Computed values

1. Zn4Au3Ba2Ge (P-4m2), Ag_Au (5-fold site), dopant: Ag, 16.7%: HSE06 hybrid DFT density of states within about 0.4 eV of the Fermi level 0.373 states/eV per atom
2. Zr2La2O7 pyrochlore, Mg_La: r²SCAN with HSE06 band edges (remark: further charges may be stable) zero phonon line (electron capture at charge 0) 4.78 eV, relaxation energy (electron capture at charge 0) 1.26 eV, mean phonon energy (electron capture at charge 0) 51 meV, lower bound on the Huang Rhys factor (electron capture at charge 0) 24.9, classical barrier to nonradiative capture (electron capture at charge 0) 2.44 eV, emission peak if radiative (electron capture at charge 0) 3.52 eV
3. Cr2MoO6 (P42/mnm): r²SCAN+U vibrational free energy (50 K) 76 meV/atom, vibrational free energy (100 K) 76 meV/atom, vibrational free energy (200 K) 70 meV/atom, vibrational free energy (298 K) 58 meV/atom, vibrational free energy (600 K) -13 meV/atom, vibrational free energy (1000 K) -162 meV/atom
4. CrTeI (Pmmn): r²SCAN+rVV10 layer net moment 3.02 μB per formula unit, layer thickness between outermost nuclei 6.20 Å, layer spacing in the crystal 8.44 Å, shortest contact between layers 4.08 Å
5. BaCu4Si2 (Cmmm): r2SCAN meta-GGA absorption of a small sphere in water (400 to 700 nm) 23 μm²/μm³, absorption of a small sphere in water (700 to 1350 nm) 9.7 μm²/μm³
6. Cr2CaF12 (P-1): HSE06 hybrid DFT theoretical band gap 2.81 eV
7. InSr3Ba (P21/c), one barium and one strontium atom with their lattice sites swapped, charge: 0: r2SCAN meta-GGA energy to exchange two nearby atoms -0.07 eV
8. TiCs2F4Cl2 (C2/m), -0.8% equibiaxial strain in (001): DFT (PBEsol) (remark: doubtful) lattice constant a 11.16 Å, lattice constant c 7.169 Å, density 3.248 g/cm³, strain normal to the (001) plane 0.488 %